Computed values

C11H21AuCl4N2 (Cmc2_1)
functional: r2SCAN+rVV10
mh* along a: 0.92 mₑ
c-axis hole effective mass: 3.1 mₑ

Ga2TiO4Se (Pbcm)
functional: r2SCAN+U+rVV10
E_f: -2.2 eV atom⁻¹

C9H14N2O7 (P21)
functional: r2SCAN+rVV10
mean Bader atomic volume of carbon: 7.3 Å^3
mean Bader atomic volume of hydrogen: 3.8 Å^3
mean Bader atomic volume of oxygen: 16.6 Å^3
mean Bader atomic volume of nitrogen: 15.6 Å^3

HfAuGa2 (P4/mmm)
functional: r2SCAN meta-GGA
n(Ga 4p) per atom summed over filled states: 2.2
normalized first moment of the occupied Ga 4p projected density of states about EF: -3.94 eV

Y3Zr3NiTe2 (P-62m)
functional: r2SCAN meta-GGA
incompressibility: 80 GPa

zircon-type LuVO4 (I41/amd), electrons
functional: HSE06 + spin-orbit coupling
thermoelectric power at 600 K and a carrier density of 1e+18 cm⁻³: -602 μV/K
thermoelectric power at 600 K and a carrier density of 1e+19 cm⁻³: -404 μV/K
thermoelectric power at 600 K and a carrier density of 1e+20 cm⁻³: -214 μV/K
thermoelectric power at 600 K and a carrier density of 1e+21 cm⁻³: -70 μV/K

C3H (R-3m)
functional: HSE06 hybrid DFT
theoretical minimum vertical gap between the valence and conduction bands: 4.76 eV

ScPt4In3 (I4/mmm)
functional: r2SCAN meta-GGA
Im ε_inter at ħω = 0.5 eV: 58
Im ε_inter at ħω = 0.75 eV: 81
Im ε_inter at ħω = 1 eV: 54
Im ε_inter at ħω = 1.25 eV: 35
Im ε_inter at ħω = 1.5 eV: 24
Im ε_inter at ħω = 2 eV: 11

Hg2ZnS3 (Cmc2_1), lithium dopant on a mercury site (Li_Hg)
functional: HSE06 hybrid DFT
remark: further charges may be stable
E(1−/1+) - E_VBM: 0.10 eV
E_CBM - E(1−/1+): 1.16 eV

Na4PbGe2S6 (C2)
functional: r2SCAN meta-GGA
Na-projected mean phonon frequency: 142 cm-1
Pb-projected mean phonon frequency: 60 cm-1
Ge-projected mean phonon frequency: 211 cm-1
S-projected mean phonon frequency: 209 cm-1

a-Ge33Te31Se36
functional: r2SCAN with HSE06's shift
remark: a learned potential made the glass
real part of the refractive index at 1550 nm: 3.157

Ti3O5 (Cmc2_1)
functional: r2SCAN+U
C11: 319 GPa
C12: 141 GPa
C13: 119 GPa
C22: 272 GPa
C23: 108 GPa
C33: 290 GPa

Li4Be3(AsO4)3Cl (P-43n)
functional: r2SCAN meta-GGA
rms atomic displacement of lithium per Cartesian direction at 0 K: 0.084 Å
rms atomic displacement of beryllium per Cartesian direction at 0 K: 0.059 Å
rms atomic displacement of arsenic per Cartesian direction at 0 K: 0.035 Å
rms atomic displacement of oxygen per Cartesian direction at 0 K: 0.056 Å
rms atomic displacement of chlorine per Cartesian direction at 0 K: 0.063 Å

YAg4Al2 (I4/mmm)
functional: r2SCAN meta-GGA
reflectivity at 450 nm: 58 %
reflectivity at 550 nm: 54 %
reflectivity at 633 nm: 54 %
reflectivity at 650 nm: 55 %

V3AlN2 (P6_3/mmc)
functional: SevenNet-l3i5 (machine-learned potential)
softest optical mode frequency at q = 0 (negative if unstable): -127.7 cm-1

KAu3Sn3 (Pmmn)
functional: r2SCAN meta-GGA
product of resistivity and electron mean free path along the least favourable axis: 27.7 ×10⁻¹⁶ Ω m²